First-principles data

- intermetallic Hf₄AgZn (space group P4/mmm): r2SCAN meta-GGA shear modulus μ 64.3 GPa, E-modulus 164 GPa, Poisson's ratio ν 0.27, volumetric mass density 12.3 g/cm³, modulus of hydrostatic compression 119 GPa, A^U 1.0
- intermetallic Ca₃Mg₂Ni₁₃ (space group R-3m): r2SCAN meta-GGA shear modulus μ 60.0 GPa, E-modulus 154 GPa, Poisson's ratio ν 0.29, volumetric mass density 6.25 g/cm³, modulus of hydrostatic compression 121 GPa, A^U 0.19
- intermetallic HfPdGa₅ (space group P4/mmm): r2SCAN meta-GGA shear modulus μ 35.0 GPa, E-modulus 94.8 GPa, Poisson's ratio ν 0.35, volumetric mass density 8.78 g/cm³, modulus of hydrostatic compression 107 GPa, A^U 0.30
- intermetallic Nd₂NiIn (space group Cmcm): GGA-PBEsol shear modulus μ 23 GPa, E-modulus 59 GPa
- Sr₃Fe₂B₄C₄AsP (space group Pcca): r2SCAN meta-GGA shear modulus μ 76 GPa, E-modulus 183 GPa
- Ca3Al2O6 (space group I4/mmm): r2SCAN meta-GGA shear modulus μ 79.2 GPa, E-modulus 202 GPa, Poisson's ratio ν 0.28, volumetric mass density 3.56 g/cm³, modulus of hydrostatic compression 149 GPa, A^U 2.1; vs measured: Ca3Al2O6 (Pa-3): Young's modulus 145 GPa; Ca3Al2O6 (β, Pa-3): density 3.04 g/cm³
- intermetallic PdGa₂ (space group Fm-3m): r2SCAN meta-GGA shear modulus μ 19 GPa, E-modulus 55 GPa
- ScMnGe (space group P-62m): r2SCAN meta-GGA shear modulus μ 65 GPa, E-modulus 158 GPa
- Sr₆HoSc(BO₃)₆ (space group R-3): r2SCAN meta-GGA shear modulus μ 47 GPa, E-modulus 117 GPa
- In₂SnO₅ (indium tin oxide) (space group Pnma): r2SCAN meta-GGA shear modulus μ 64.4 GPa, E-modulus 173 GPa, Poisson's ratio ν 0.34, volumetric mass density 7.07 g/cm³, modulus of hydrostatic compression 176 GPa, A^U 0.31
- YbBPO5 (space group P3221): r2SCAN meta-GGA shear modulus μ 58.6 GPa, E-modulus 149 GPa, Poisson's ratio ν 0.27, volumetric mass density 5.66 g/cm³, modulus of hydrostatic compression 110 GPa, A^U 0.42
- Sc6CoRh2 (space group Fmmm): r2SCAN meta-GGA shear modulus μ 39.0 GPa, E-modulus 99.2 GPa, Poisson's ratio ν 0.27, volumetric mass density 5.05 g/cm³, modulus of hydrostatic compression 67.1 GPa, A^U 1.1